Computed values

Sc2PtSi2 (Immm); DFT (r2SCAN); mean Bader basin volume (Sc) 11.4 Å³; mean Bader basin volume (Pt) 25.9 Å³; mean Bader basin volume (Si) 18.3 Å³
CsNdP4O12 (P2_1); DFT (r2SCAN); mean Bader basin volume (Cs) 37.7 Å³; mean Bader basin volume (Nd) 16.1 Å³; mean Bader basin volume (P) 2.9 Å³; mean Bader basin volume (O) 16.9 Å³
FrLuCuS3 (Cmcm); r²SCAN+rVV10; mean Bader basin volume (Fr) 39.1 Å³; mean Bader basin volume (Lu) 13.5 Å³; mean Bader basin volume (Cu) 12.8 Å³; mean Bader basin volume (S) 29.7 Å³
C8H12Cu2O8P2 (P2_1/c); r²SCAN+rVV10; mean Bader basin volume (Cu) 10.2 Å³; mean Bader basin volume (H) 4.8 Å³; mean Bader basin volume (C) 10.7 Å³; mean Bader basin volume (P) 3.5 Å³; mean Bader basin volume (O) 15.0 Å³
SrNi6As2 (P4/mmm); DFT (r2SCAN); mean Bader basin volume (Sr) 18.6 Å³; mean Bader basin volume (Ni) 11.9 Å³; mean Bader basin volume (As) 22.1 Å³
BeSnAsP (Cc); DFT (r2SCAN); mean Bader basin volume (Be) 2.5 Å³; mean Bader basin volume (Sn) 22.5 Å³; mean Bader basin volume (As) 30.3 Å³; mean Bader basin volume (P) 28.8 Å³
Hf2ZrTaFe8 (P3m1); DFT (r2SCAN); mean Bader basin volume (Hf) 14.3 Å³; mean Bader basin volume (Zr) 13.6 Å³; mean Bader basin volume (Ta) 17.1 Å³; mean Bader basin volume (Fe) 14.2 Å³
CaYAsSe (R3m); r²SCAN+rVV10; mean Bader basin volume (Ca) 13.9 Å³; mean Bader basin volume (Y) 15.6 Å³; mean Bader basin volume (As) 36.3 Å³; mean Bader basin volume (Se) 35.7 Å³
γ-In2Se3 (P61); r²SCAN+rVV10; mean Bader basin volume (In) 20.2 Å³; mean Bader basin volume (Se) 34.7 Å³
NaTlGaBr3 (P2_1/m); r²SCAN+rVV10; mean Bader basin volume (Na) 9.5 Å³; mean Bader basin volume (Tl) 31.0 Å³; mean Bader basin volume (Ga) 19.3 Å³; mean Bader basin volume (Br) 38.7 Å³
Pd3Pt2Au2 (P-1); DFT (r2SCAN); mean Bader basin volume (Pd) 14.6 Å³; mean Bader basin volume (Pt) 16.7 Å³; mean Bader basin volume (Au) 16.5 Å³
ScMnCu4 (F-43m); DFT (r2SCAN); mean Bader basin volume (Sc) 10.9 Å³; mean Bader basin volume (Mn) 14.5 Å³; mean Bader basin volume (Cu) 14.4 Å³
GdNiIn (P-62m); DFT (r2SCAN); mean Bader basin volume (Gd) 18.3 Å³; mean Bader basin volume (Ni) 19.6 Å³; mean Bader basin volume (In) 23.3 Å³
YZr (Pbcm); DFT (r2SCAN); mean Bader basin volume (Y) 24.7 Å³; mean Bader basin volume (Zr) 32.3 Å³
NaSb(CO3)(SO4) (P2_1); DFT (r2SCAN); mean Bader basin volume (Na) 9.3 Å³; mean Bader basin volume (Sb) 19.6 Å³; mean Bader basin volume (C) 3.5 Å³; mean Bader basin volume (S) 3.6 Å³; mean Bader basin volume (O) 17.0 Å³
IrO2H5Cl6 (C2/c); r²SCAN+rVV10; mean Bader basin volume (Ir) 13.5 Å³; mean Bader basin volume (O) 16.9 Å³; mean Bader basin volume (H) 1.8 Å³; mean Bader basin volume (Cl) 27.2 Å³
La2Cu4AgGa3 (P-4m2); DFT (r2SCAN); mean Bader basin volume (La) 22.2 Å³; mean Bader basin volume (Cu) 16.6 Å³; mean Bader basin volume (Ag) 20.2 Å³; mean Bader basin volume (Ga) 18.5 Å³
C12H10Eu2O16 (P-1); r²SCAN+rVV10; mean Bader basin volume (Eu) 14.6 Å³; mean Bader basin volume (H) 2.6 Å³; mean Bader basin volume (C) 7.6 Å³; mean Bader basin volume (O) 15.5 Å³
Ca4Mg (C2/m); DFT (r2SCAN); mean Bader basin volume (Ca) 27.0 Å³; mean Bader basin volume (Mg) 85.6 Å³
Ba2MgPd4Ga3 (P-4m2); DFT (r2SCAN); mean Bader basin volume (Ba) 25.5 Å³; mean Bader basin volume (Mg) 7.5 Å³; mean Bader basin volume (Pd) 25.8 Å³; mean Bader basin volume (Ga) 18.4 Å³
FeRh2Cu (P4/mmm); DFT (r2SCAN); mean Bader basin volume (Fe) 9.9 Å³; mean Bader basin volume (Rh) 15.8 Å³; mean Bader basin volume (Cu) 10.7 Å³
PbTe5O11 (C2/c); DFT (r2SCAN); mean Bader basin volume (Pb) 22.1 Å³; mean Bader basin volume (Te) 18.2 Å³; mean Bader basin volume (O) 14.7 Å³
Cs2Cu2TiS4 (P4_2/mcm); r²SCAN+rVV10; mean Bader basin volume (Cs) 33.3 Å³; mean Bader basin volume (Cu) 14.1 Å³; mean Bader basin volume (Ti) 9.6 Å³; mean Bader basin volume (S) 28.2 Å³
SrMgAu2Sn (I-4m2); DFT (r2SCAN); mean Bader basin volume (Sr) 20.1 Å³; mean Bader basin volume (Mg) 7.1 Å³; mean Bader basin volume (Au) 33.2 Å³; mean Bader basin volume (Sn) 27.1 Å³